Computed values

According to PBEsol, NiGe (space group Pm-3m) has a unit-cell volume (2 atoms) of 25.19 Å³.
At the PBEsol level, NbTi3C2N2 (space group Cmmm, No. 65) shows a unit-cell volume of 158.4 Å³, a number of atoms in the cell of 16 and a volume per atom of 9.898 Å³.
At the revPBE level, zinc-blende SiGe shows a unit-cell volume of 179.7 Å³, a number of formula units Z of 4 and a volume per atom of 22.46 Å³.
At the r²SCAN level, CsAg5Bi2 (space group P3m1) shows a unit-cell volume of 229.6 Å³ and a number of atoms in the cell of 8.
According to r²SCAN, BiCaNa (space group Pnma, No. 62) has a unit-cell volume (12 atoms) of 367.6 Å³ and a volume per atom of 30.63 Å³.
At the r²SCAN+U level, CaCr4(PO4)4 (space group P1) shows a unit-cell volume of 306.5 Å³ and a number of atoms in the cell of 25.
According to MACE-MPA-0 (machine-learned potential), MoTi2C (space group C2/m, No. 12) has a unit-cell volume of 106.1 Å³ and a number of formula units Z of 2.
At the r²SCAN level, ZnPt2Ti2 (space group P4/mbm, No. 127) shows a unit-cell volume of 161.8 Å³ and a number of atoms in the cell of 10.
At the r²SCAN level, Ba6Li2NF11 (space group P-3m1, No. 164) shows a unit-cell volume of 383.2 Å³ and a number of atoms in the cell of 20.
At the r²SCAN level, AgScGe (space group P-62m, No. 189) shows a unit-cell volume of 165.4 Å³, a number of formula units Z of 3 and a volume per atom of 18.38 Å³.
According to r²SCAN+U, CuV2P3O12 (space group R-3c, No. 167) has a unit-cell volume (hexagonal axes, 108 atoms) of 1298 Å³.
At the r²SCAN level, Ni6H (space group P-31m, No. 162) shows a unit-cell volume of 65.31 Å³ and a number of atoms in the cell of 7.